Computed values

TiAlN2 in I41/amd was studied in SG4, where its cell volume equals 141.7 Å³ and its number of atoms in the cell equals 16.
InSSc2 in R-3m was studied in MACE-MPA-0 (machine-learned potential), where its cell volume (hexagonal axes, Z = 3) equals 252.9 Å³.
AlPd6Ta in P4/mmm was studied in MACE-MPA-0 (machine-learned potential), where its cell volume equals 122.2 Å³ and its number of formula units Z equals 1.
Within LDA, Ca2S3SeZn2 in P3m1 is found to have a cell volume of 193.1 Å³, a number of atoms in the cell of 8 and a volume per atom of 24.13 Å³.
Within r²SCAN, H6LuO6P3 in C2/m is found to have a cell volume (64 atoms) of 821.1 Å³.
MnTi2O4 in P41 was studied in r2SCAN+U+rVV10, where its cell volume equals 321.7 Å³ and its number of formula units Z equals 4.
Within SevenNet-0 (machine-learned potential), L10 FeNi in P4/mmm is found to have a cell volume (Z = 1) of 22.60 Å³.
CsBiZr2O6 in P4/mmm was studied in PBE, where its cell volume equals 148.2 Å³ and its number of formula units Z equals 1.
Within r2SCAN+rVV10, B1 LaSb is found to have a cell volume (Z = 4) of 278.6 Å³.
Within r²SCAN, CoFe3La2Si4 in P-4m2 is found to have a cell volume of 168.8 Å³ and a number of formula units Z of 1.
zincblende CZr was studied in RPBE, where its cell volume (8 atoms) equals 134.0 Å³ and its volume per atom equals 16.75 Å³.
Co2Cu3La in P6/mmm was studied in r²SCAN, where its cell volume equals 89.58 Å³ and its number of formula units Z equals 1.
Within PBE, BaCuGd2O5 in P4/mbm is found to have a cell volume of 254.5 Å³ and a number of atoms in the cell of 18.
Within vdW-DF3-opt1, Mg2CdZnS4 in Cm is found to have a cell volume of 356.6 Å³, a number of formula units Z of 2 and a volume per atom of 22.29 Å³.
Ba2Ca2P2O in I4/mmm was studied in vdW-DF2, where its cell volume (Z = 2) equals 384.6 Å³.
AuKS2 in P4/mbm was studied in PBEsol, where its cell volume (8 atoms) equals 193.8 Å³ and its volume per atom equals 24.22 Å³.